Computed values

* LiBaScSe3 in C2/m: vdW-DF3-opt2 unit-cell volume (24 atoms) 596.6 Å³
* Zr(SeO3)2 in P21/c: r2SCAN volume of the unit cell 286.7 Å³, number of formula units Z 2
* trigonal Bi2Hg in P-3m1: HSEsol unit cell volume (Z = 1) 92.81 Å³
* tetragonal Ni2SrP2 in I4/mmm: HSE06 conventional cell volume 166.9 Å³, number of formula units Z 2
* hexagonal AuTi4SiC2 in P-6m2: LDA unit cell volume 102.2 Å³, number of formula units Z 1
* rhombohedral Hf2CsTe3Se in R-3m: r2SCAN+rVV10 cell volume V (hexagonal axes) 1540 Å³, number of atoms in the cell 42
* WMoN2 in R-3m: PBEsol unit cell volume (hexagonal axes, 12 atoms) 119.2 Å³
* tetragonal CuIrTi in I4mm: PBEsol unit-cell volume (Z = 2) 82.12 Å³
* orthorhombic ZnAuTiSi in Pmmm: r2SCAN unit cell volume (4 atoms) 60.59 Å³
* tetragonal PdIr4Ta3 in P4/mmm: r2SCAN volume of the conventional unit cell 123.2 Å³, number of formula units Z 1
* monoclinic B4P2AsSb in Cm: PBEsol cell volume (16 atoms) 216.3 Å³
* hexagonal YN5H27B3 in P6_3: r2SCAN+rVV10 cell volume V (Z = 2) 666.7 Å³, volume per atom 9.260 Å³
* orthorhombic NbK3O2SeS in Cmc2_1: HSE06 unit cell volume 932.0 Å³, number of atoms in the cell 32
* AlSb in F-43m: rSCAN cell volume V 236.3 Å³, number of formula units Z 4
* tetragonal Zn5MoSc2 in I4mm: r2SCAN conventional cell volume 260.0 Å³, number of formula units Z 2, volume per atom 16.25 Å³
* orthorhombic Ta2Hf2CN2 in Imm2: LDA volume of the unit cell 172.2 Å³, number of formula units Z 2